Simulation summary

We ran r2SCAN on Cu2MnPd6 (C2/m) and found that its worst-axis ρ0λ is 17.7 ×10⁻¹⁶ Ω m² and its transport spin polarization is 33 %.
We ran r2SCAN on Ga6Sc2Y (P6/mmm) and found that its worst-axis ρ0λ is 16.7 ×10⁻¹⁶ Ω m².
When AsIn2Y5 (I4/mcm) is calculated with r2SCAN, the worst-axis ρ0λ is 41.7 ×10⁻¹⁶ Ω m².
When AgGa3Y (I4mm) is calculated with r2SCAN, the worst-axis ρ0λ is 73.9 ×10⁻¹⁶ Ω m².
When Ir3MnZr4 (I4/mmm) is calculated with r2SCAN, the worst-axis ρ0λ is 16.9 ×10⁻¹⁶ Ω m² and the transport spin polarization is 28 %.
When PdAg2Au (I4/mmm) is calculated with r2SCAN, the worst-axis ρ0λ is 11.2 ×10⁻¹⁶ Ω m².
We ran r2SCAN on NbAgAu2 (P4/mmm) and found that its worst-axis ρ0λ is 14.0 ×10⁻¹⁶ Ω m².
We ran r2SCAN on Ag2MgZr (P4/mmm) and found that its worst-axis ρ0λ is 12.9 ×10⁻¹⁶ Ω m² and its transport spin polarization is -1 %.